Simulation summary

compound; space group; functional; result
orthorhombic K₂SrCuCl₅; Cmc2₁; r²SCAN+rVV10; "NN Cu–Cl separation 2.27 angstrom; NN Sr–Cl separation 2.82 angstrom; NN K–Cl separation 3.09 angstrom"
rhombohedral BaLa₂Ir; R3m; DFT (r2SCAN); NN La–Ir separation 2.88 angstrom
monoclinic C₁₆H₁₃NO₃S₂; P2₁; r²SCAN+rVV10; "NN H–N separation 1.02 angstrom; NN C–H separation 1.08 angstrom; NN C–O separation 1.23 angstrom; shortest C–C bond length 1.35 angstrom; NN O–S separation 1.43 angstrom; NN C–S separation 1.71 angstrom"
orthorhombic Cr₃Rh₅; Cmmm; DFT (r2SCAN); NN Cr–Rh separation 2.65 angstrom
tetragonal Mg₂Pd₂CuZn₅; P4/mbm; DFT (r2SCAN); "NN Pd–Zn separation 2.50 angstrom; NN Mg–Pd separation 2.58 angstrom; NN Cu–Zn separation 2.66 angstrom"
monoclinic SrGaWO₅; C2/c; r²SCAN+U; "NN Ga–O separation 1.83 angstrom; NN W–O separation 1.94 angstrom; NN Sr–O separation 2.48 angstrom"
orthorhombic ordered BaTe₀.₇₅Se₀.₂₅; Cmmm; r²SCAN+rVV10; "NN Ba–Se separation 3.39 angstrom; NN Ba–Te separation 3.46 angstrom"
trigonal Ba₄Ta₂O₉; P3̄c1; DFT (r2SCAN); "NN Ta–O separation 1.92 angstrom; NN Ba–O separation 2.52 angstrom"